formula	symmetry	theory	result
CuIrTi	Cmcm, No. 63	r2SCAN	average Bader volume per Ti atom 9.6 Å^3; average Bader volume per Ir atom 21.6 Å^3; average Bader volume per Cu atom 12.2 Å^3
CrZnZr₂	P4/mmm, No. 123	r2SCAN	average Bader volume per Zr atom 16.9 Å^3; average Bader volume per Cr atom 19.8 Å^3; average Bader volume per Zn atom 20.2 Å^3
Sc8As4Se3	C2/m	r2SCAN	average Bader volume per Sc atom 13.4 Å^3; average Bader volume per As atom 30.8 Å^3; average Bader volume per Se atom 29.8 Å^3
CuGe₂Nd₂O₈	Cm, No. 8	r²SCAN+U	average Bader volume per Nd atom 16.4 Å^3; average Bader volume per Cu atom 10.3 Å^3; average Bader volume per Ge atom 7.3 Å^3; average Bader volume per O atom 13.7 Å^3
Co₂MgZr₂	Immm, No. 71	r2SCAN	average Bader volume per Mg atom 6.0 Å^3; average Bader volume per Zr atom 16.8 Å^3; average Bader volume per Co atom 22.6 Å^3
Ag₂AlBaZn	Imm2, No. 44	r2SCAN	average Bader volume per Ba atom 27.0 Å^3; average Bader volume per Ag atom 25.1 Å^3; average Bader volume per Zn atom 21.6 Å^3; average Bader volume per Al atom 18.7 Å^3
Cu₄Pt₃Sc₂	C2/m, No. 12	r2SCAN	average Bader volume per Sc atom 9.5 Å^3; average Bader volume per Pt atom 20.2 Å^3; average Bader volume per Cu atom 12.9 Å^3
AuHf₁₀Sn₇	P-31m, No. 162	r2SCAN	average Bader volume per Hf atom 16.8 Å^3; average Bader volume per Au atom 24.0 Å^3; average Bader volume per Sn atom 27.3 Å^3
Fe₁₃Ga₉	C2/m, No. 12	r2SCAN	average Bader volume per Fe atom 12.1 Å^3; average Bader volume per Ga atom 14.4 Å^3
LiBeB14	Imma	r2SCAN	average Bader volume per Li atom 3.5 Å^3; average Bader volume per Be atom 1.7 Å^3; average Bader volume per B atom 8.1 Å^3
Ni₂RhSn	C2/m, No. 12	r2SCAN	average Bader volume per Ni atom 11.7 Å^3; average Bader volume per Rh atom 16.0 Å^3; average Bader volume per Sn atom 14.9 Å^3
GaNb₆Rh	Pm-3, No. 200	r2SCAN	average Bader volume per Nb atom 16.3 Å^3; average Bader volume per Rh atom 21.0 Å^3; average Bader volume per Ga atom 17.9 Å^3
AlCu₂MgS₄	I-42m, No. 121	r2SCAN	average Bader volume per Cu atom 13.7 Å^3; average Bader volume per Mg atom 6.2 Å^3; average Bader volume per Al atom 5.3 Å^3; average Bader volume per S atom 28.9 Å^3
RbS₄Sb₂	P-1, No. 2	r²SCAN+rVV10	average Bader volume per Rb atom 27.5 Å^3; average Bader volume per Sb atom 22.9 Å^3; average Bader volume per S atom 28.8 Å^3
Cr₅V₄W	P4/mmm, No. 123	r2SCAN	average Bader volume per V atom 11.4 Å^3; average Bader volume per W atom 16.8 Å^3; average Bader volume per Cr atom 13.2 Å^3
Ge₂LaPdRh	P4/nmm, No. 129	r2SCAN	average Bader volume per La atom 21.2 Å^3; average Bader volume per Rh atom 20.3 Å^3; average Bader volume per Pd atom 19.7 Å^3; average Bader volume per Ge atom 17.1 Å^3
NaTaS2	P63/mmc	r2SCAN	average Bader volume per Na atom 8.7 Å^3; average Bader volume per Ta atom 13.8 Å^3; average Bader volume per S atom 24.1 Å^3
ordered ZnSn₀.₅Si₀.₅As₂	I-42m, No. 121	r2SCAN	average Bader volume per Zn atom 15.7 Å^3; average Bader volume per Sn atom 24.7 Å^3; average Bader volume per Si atom 14.3 Å^3; average Bader volume per As atom 28.9 Å^3
BiO₃Sr	R-3, No. 148	r2SCAN	average Bader volume per Sr atom 17.7 Å^3; average Bader volume per Bi atom 16.6 Å^3; average Bader volume per O atom 16.3 Å^3
MgO₆PuRa₂	Fm-3m, No. 225	r²SCAN+U	average Bader volume per Ra atom 24.9 Å^3; average Bader volume per Mg atom 5.0 Å^3; average Bader volume per Pu atom 13.3 Å^3; average Bader volume per O atom 13.9 Å^3
V2SeS3	C2/m	r²SCAN+rVV10	average Bader volume per V atom 8.9 Å^3; average Bader volume per Se atom 25.1 Å^3; average Bader volume per S atom 23.5 Å^3
LaOs2B2	Fddd	r2SCAN	average Bader volume per La atom 20.2 Å^3; average Bader volume per Os atom 19.2 Å^3; average Bader volume per B atom 9.2 Å^3
Al₃Pt₁₂V	P4/mmm, No. 123	r2SCAN	average Bader volume per V atom 9.0 Å^3; average Bader volume per Pt atom 17.6 Å^3; average Bader volume per Al atom 5.2 Å^3
S₄Sb₂Yb	Pnma, No. 62	r2SCAN	average Bader volume per Yb atom 15.2 Å^3; average Bader volume per Sb atom 23.7 Å^3; average Bader volume per S atom 26.7 Å^3
Cu₂Ge₂Sc	P4/nmm, No. 129	r2SCAN	average Bader volume per Sc atom 12.1 Å^3; average Bader volume per Cu atom 14.5 Å^3; average Bader volume per Ge atom 18.9 Å^3
CaPdZn₃	Cmcm, No. 63	r2SCAN	average Bader volume per Ca atom 14.4 Å^3; average Bader volume per Pd atom 20.8 Å^3; average Bader volume per Zn atom 18.8 Å^3
C₁₈H₁₄Cl₂OTi	P-1, No. 2	r²SCAN+rVV10	average Bader volume per Ti atom 8.6 Å^3; average Bader volume per H atom 6.4 Å^3; average Bader volume per C atom 10.7 Å^3; average Bader volume per O atom 15.1 Å^3; average Bader volume per Cl atom 34.1 Å^3
BaPtSn₂	Cmcm, No. 63	r2SCAN	average Bader volume per Ba atom 28.4 Å^3; average Bader volume per Pt atom 26.8 Å^3; average Bader volume per Sn atom 27.5 Å^3
Si₆Ta₅V₅	Amm2, No. 38	r2SCAN	average Bader volume per Ta atom 15.4 Å^3; average Bader volume per V atom 10.3 Å^3; average Bader volume per Si atom 16.8 Å^3
filled skutterudite BaFe₄Sb₁₂	-	r2SCAN	average Bader volume per Ba atom 24.4 Å^3; average Bader volume per Fe atom 13.7 Å^3; average Bader volume per Sb atom 26.4 Å^3